First-principles data

With GLLB-SC, we obtain for Pb5SnS3Te3 (space group P3m1) (-1.2% uniaxial strain along [0001]) an average electron effective mass of 0.22 m0.
Calculations on double perovskite Sr2MgTeO6 (space group I4/m) with r2SCAN yield a ρ_calc of 5.65 g/cm3, an energy above the convex hull of competing phases of -64 meV/atom and an E_coh of 5.01 eV/atom.
Calculations on CaAg2Au4Ge (calcium silver gold germanide) (space group R-3m) with r2SCAN yield an E_form of -0.21 eV/atom.
Calculations on Sr4CoSbO8 (space group Cmmm) with r2SCAN+U yield an E_above_hull of 0.0 meV/atom, a ρ_calc of 5.55 g/cm3 and an E_form (SOC) of -2.544 eV/atom.
With r2SCAN, we obtain for Mg3MoO6 (magnesium molybdenum oxide) (space group R3) a basal-plane hole effective mass of 2.7 m0 and a hole effective mass along c of 11 m0.
With MACE-MPA-0 (machine-learned potential), we obtain for Hf4N3 (space group R-3m) (+1.5% biaxial strain in the (0001) plane) an average volume per atom of 13.5 Å³ per atom.
Calculations on TlAgInCl6 (thallium silver indium chloride) (space group C2) with r2SCAN+rVV10 shifted to the HSE06 gap yield a long-wavelength limit of the optical refractive index n∞ of 2.31, an electronic contribution to the dielectric constant of 5.32, a 589 nm refractive index of 1.68, a long-wavelength Δn of 0.608, a birefringence at 589 nm of 0.407 and a photon energy at which the direct absorption coefficient reaches 1 μm⁻¹ of 1.15 eV.
With r2SCAN+U, we obtain for MgV5O10 (space group P1) an average QTAIM atomic volume of Mg of 4.8 Å3, an average QTAIM atomic volume of V of 7.5 Å3 and an average QTAIM atomic volume of O of 13.3 Å3.
Calculations on Tl2Ni3PtSe6 (thallium nickel platinum selenide) (space group P-3m1) with r2SCAN shifted to the HSE06 gap yield a long-wavelength limit of the optical refractive index n∞ of 3.85, an electronic contribution to the dielectric constant of 14.9, a 589 nm refractive index of 4.84, a long-wavelength Δn of 0.415, a birefringence at 589 nm of 0.695 and a photon energy at which the direct absorption coefficient reaches 1 μm⁻¹ of 1.46 eV.
Calculations on Y3TeI7 (space group P3m1) with r2SCAN+rVV10 yield an effective mass of electrons in the (001) plane of 0.86 m0.
Calculations on Ra2BiIrO6 (radium bismuth iridium oxide) (space group Fm-3m) with r2SCAN yield an unscreened Drude plasma energy of 0.94 eV, a lowest bulk plasmon energy of 0.72 eV, a width of the transparent window on the high-energy side of the plasmon of 1.42 eV, a solar absorptance of an opaque sample of 76 %, a luminous transmittance T_lum for a 10 nm thin film of 71 % and an avg. Im ε_inter for λ from 800 to 2500 nm of 0.57.
Calculations on Fr2LiYI6 (francium lithium yttrium iodide) (space group Fm-3m) with r2SCAN+rVV10 yield an E_above_hull of 0.0 meV/atom, a ρ_calc of 5.13 g/cm3 and an E_form (SOC) of -1.642 eV/atom.